DFT results

Compound  Space group  measured  Method  Remark  Result
monoclinic Cs2 Np2 Pb1 Se6  C2/m, #12  -  r2SCAN+rVV10  -  energy above the ground-state hull 0.0 meV per atom; atomization energy per atom 4.26 eV per atom; D$_{calc}$ 5.98 g/cm3
triclinic Ca$_{2}$Al(OH)$_{6}$I·2H$_{2}$O  P1, #1  Ca2Al(OH)6I(H2O)2 (iodoaluminate AFm, R-3): density = 2.421 g/cm³ (X-ray diffraction)  r2SCAN+rVV10  -  energy above the ground-state hull 0.0 meV per atom; atomization energy per atom 4.30 eV per atom; D$_{calc}$ 2.49 g/cm3; formation energy E$_{f}$ calculated with spin–orbit coupling (SOC) -1.759 eV per atom
Rb4Mg2PbSn  Amm2  -  r2SCAN  -  energy above the ground-state hull 0.0 meV per atom; atomization energy per atom 1.79 eV per atom; D$_{calc}$ 3.40 g/cm3; formation energy E$_{f}$ calculated with spin–orbit coupling (SOC) -0.239 eV per atom
monoclinic Au1 Cu1 S4  P2$_{1}$/m, #11  -  r2SCAN  -  energy above the ground-state hull 37 meV per atom; atomization energy per atom 3.29 eV per atom; D$_{calc}$ 5.50 g/cm3; formation energy E$_{f}$ calculated with spin–orbit coupling (SOC) -0.109 eV per atom
K2FeMo2O8·2H2O  P-1  -  r2SCAN+U  -  energy above the ground-state hull 0.0 meV per atom; D$_{calc}$ 3.21 g/cm3
rhombohedral Li3 Se8 Tm3 Zr1  R$\bar{3}$m, #166  -  r2SCAN  4f levels left out  energy above the ground-state hull 4 meV per atom; D$_{calc}$ 5.87 g/cm3
monoclinic La1 O3 Sb1  P2$_{1}$/m, #11  -  r2SCAN+rVV10  -  energy above the ground-state hull 73 meV per atom; atomization energy per atom 5.74 eV per atom; D$_{calc}$ 6.58 g/cm3; formation energy E$_{f}$ calculated with spin–orbit coupling (SOC) -2.622 eV per atom
orthorhombic Cu1 F2  Cmmm, #65  Cu1 F2 (P21/c): cohesive energy = 3.55 eV per atom (heats of formation), density = 4.85 g/cm³  r2SCAN  -  energy above the ground-state hull 93 meV per atom; atomization energy per atom 3.62 eV per atom; D$_{calc}$ 4.71 g/cm3
Sr3Cu2O4Br2  I4/mmm  -  r2SCAN+rVV10  -  energy above the ground-state hull 0.0 meV per atom; atomization energy per atom 4.73 eV per atom; D$_{calc}$ 5.43 g/cm3
triclinic Cr1 O24 P6 Ti2 V3  P1, #1  -  r2SCAN+U  -  energy above the ground-state hull 49 meV per atom; D$_{calc}$ 3.36 g/cm3
tetragonal ordered Mg$_{0.5}$Cd$_{0.25}$Zn$_{0.25}$Se  I$\bar{4}$2m, #121  -  r2SCAN+rVV10  -  energy above the ground-state hull 20 meV per atom; atomization energy per atom 3.29 eV per atom; D$_{calc}$ 4.39 g/cm3
kyawthuite (BiSbO4)  C2/c  -  r2SCAN  -  energy above the ground-state hull 61 meV per atom; atomization energy per atom 4.15 eV per atom; D$_{calc}$ 8.11 g/cm3; formation energy E$_{f}$ calculated with spin–orbit coupling (SOC) -1.361 eV per atom
triclinic Mn3 Na2 O7  P$\bar{1}$, #2  -  r2SCAN+U  -  energy above the ground-state hull 0.0 meV per atom; D$_{calc}$ 3.91 g/cm3
orthorhombic Cs1 Mn1 Se3 Sm1  Cmcm, #63  -  r2SCAN+rVV10  4f levels left out  energy above the ground-state hull 0.0 meV per atom; D$_{calc}$ 5.13 g/cm3; net magnetic moment excluding 4f moments 0.00 μB per formula unit
Sr3CaAg2  C2/m  -  r2SCAN  -  energy above the ground-state hull 16 meV per atom; atomization energy per atom 2.39 eV per atom; D$_{calc}$ 3.70 g/cm3
trigonal Cu1 Lu1 S2  P3m1, #156  -  r2SCAN  -  energy above the ground-state hull 0.0 meV per atom; atomization energy per atom 5.09 eV per atom; D$_{calc}$ 6.49 g/cm3